Simulation summary

According to r2SCAN+SOC, p-type conduction in AlGaMgSe<sub>4</sub> (No. 82) has a peak relaxation-time-normalized power factor at room temperature of 12 ×10¹⁰ W/(m K² s), a peak relaxation-time-normalized power factor at 600 K of 29 ×10¹⁰ W/(m K² s) and a peak relaxation-time-normalized power factor at 900 K of 40 ×10¹⁰ W/(m K² s).